Calculated properties

Sr2GdCu3O7 (Pmmm) by r2SCAN+U => largest atomic moment 6.88 μB, magnetisation 0.00 T, size of the spin polarisation at Fermi level 0.00 %, lead of parallel spins over the best other order -41 meV per magnetic atom
NiCoGeO4 (Imma) by r2SCAN+U => rms displacement along one axis at 0 K (Ni) 0.038 Å, rms displacement along one axis at 0 K (Co) 0.039 Å, rms displacement along one axis at 0 K (Ge) 0.033 Å, rms displacement along one axis at 0 K (O) 0.052 Å
Cu4ZnO3 (R-3m) by r²SCAN => calculated least direct gap 0.31 eV
Cd3Zn4SSe6 (Cm) by PET-OMat-S (machine-learned potential) => shear modulus (Hill average) 21.76 GPa, Young's modulus (Hill average) 57.15 GPa, Poisson's ratio (Hill average) 0.313
Zr2PdH2 (I4/mmm) by revTPSS (remark: doubtful: it includes the strain energy of another functional's geometry) => formation energy -0.6 eV/atom
non-crystalline Hf–Ta–O (23.6 at.% Hf, 8.3 at.% Ta and 68.1 at.% O) by r2SCAN+rVV10 (remark: a learned potential made the glass) => density 9.204 g/cm³, Young's modulus 142.379 GPa, mean coordination of the cations 6.417, mean bond length 2.081 Å, formation energy -3.535 eV/atom
CePdF6 (P-31c) by r²SCAN => distance to the next valence band of its spin 0.00 eV
Rb3KO2 (P-4m2) by GGA-PBEsol => elastic constant C13 10.04 GPa, elastic constant C33 63.97 GPa, elastic constant C44 4.14 GPa, Poisson's ratio (Hill average) 0.342, longitudinal speed of sound in a polycrystal 3.317 km/s, transverse speed of sound in a polycrystal 1.627 km/s
Ca2[B3O4(OH)4]Cl (P21/c) by r²SCAN => mean Bader basin volume (Ca) 11.9 Å³, mean Bader basin volume (H) 2.1 Å³, mean Bader basin volume (B) 1.3 Å³, mean Bader basin volume (O) 14.4 Å³, mean Bader basin volume (Cl) 28.8 Å³
CaO(100) [Fm-3m]/Rb2PtS2(001) [Immm] stack by r2SCAN+rVV10 with HSE06 band edges => valence offset (film less substrate) -1.34 eV, conduction offset (film less substrate) 1.56 eV
HfRu4Zn2Ge (P4/mmm) by r²SCAN (remark: metallic, and in good metals electrons carry most of the heat) => electronic thermal conductivity by Wiedemann Franz at 300 K 33 W/(m K), bulk over shear modulus 2.17, longitudinal sound speed 5.47 km/s, transverse sound speed 2.92 km/s, mean sound speed 3.26 km/s, Debye temperature 401 K, minimum lattice thermal conductivity 1.1 W/(m K)
Ni4PtZn5 (P4/mmm) by r²SCAN => states at Fermi level with spin-orbit coupling 0.28 per eV per atom, cohesive energy with spin-orbit coupling 3.39 eV/atom
Pnma NiGe(001) on F-43m ZnS(100) by r2SCAN+rVV10 with HSE06 band edges (remark: this method failed a lab check: a barrier's change between two metals on one substrate) => electron barrier 1.48 eV, hole barrier 1.92 eV
PbEu2SnTe4 (P4/mmm) by r2SCAN+rVV10 => electrons per atom (filled shells, Sn 5s) 1.9, band centre from the valence band top (filled shells, Sn 5s) -6.67 eV, electrons per atom (filled shells, Sn 5p) 1.9, electrons per atom (filled shells, Te 5s) 1.7, band centre from the valence band top (filled shells, Te 5s) -11.67 eV, electrons per atom (filled shells, Te 5p) 4.5
Sr3Ga3Ge2NbO14 (P321) by HSE06+BSE => binding energy of the lowest direct exciton 1.097 eV, energy of the lowest bright exciton 4.163 eV, refractive index at 589 nm with excitons 1.956
BaGa2Sb2 (Pnma), (100)-oriented surface, top layer GaSb, then Sb and, on the other side, top layer Sb, then Ga by r2SCAN+rVV10 => mean surface energy 0.58 J/m², mean tensile surface stress averaged over directions 0.6 N/m
CaAuGe (Pnma) by r²SCAN => states at the Fermi level 0.24 per eV per atom
LaW4O12 (Im-3m) by r2SCAN+U => hydrostatic bulk modulus 243 GPa
Mg2Zn3Se4Te (R3m) by HSE => lattice constant a 4.156 Å, lattice constant c 51.50 Å, density 4.450 g/cm³, mean distance to the nearest neighbour 2.515 Å, shortest distance from Se to its first shell of neighbours 2.466 Å, longest distance from Se to its first shell of neighbours 2.576 Å
NiRh4Ir4 (I4/mmm) by r²SCAN => resistivity times mean free path along worst axis 7.53 ×10⁻¹⁶ Ω m²
Sc2In4O9 (P-3c1), Sc_i by r2SCAN with HSE06 band edges (remark: further charges may be stable) => zero phonon line (hole capture at charge +2) 3.24 eV, relaxation energy (hole capture at charge +2) 0.81 eV, mean phonon energy (hole capture at charge +2) 66 meV, lower bound on the Huang Rhys factor (hole capture at charge +2) 12.3, classical barrier to nonradiative capture (hole capture at charge +2) 1.83 eV, emission peak if radiative (hole capture at charge +2) 2.43 eV
ZrRuNiGa (F-43m) by MACE-MPA-0 (machine-learned potential) => volume 15 Å³/atom
In4AsP3 (Amm2) by Boltzmann equation in r2SCAN+rVV10 => share of the lattice thermal conductivity that is tunnelling between modes at 300 K by the Boltzmann equation in r2SCAN 0.00 %, ratio of the lattice thermal conductivity in r2SCAN with dispersion forces at 300 K in the best direction to that in the worst 1.12, lattice thermal conductivity in r2SCAN with dispersion forces at 300 K in the worst direction 32.59 W/(m K), mean width of the phonons, as a share of their frequency, in r2SCAN with dispersion forces at 300 K 0.6 %, mean lattice thermal conductivity at 300 K by the Boltzmann equation in r2SCAN 33.90 W/(m K)
K2PdS2 (Immm) by HSE => calculated band gap 2.3 eV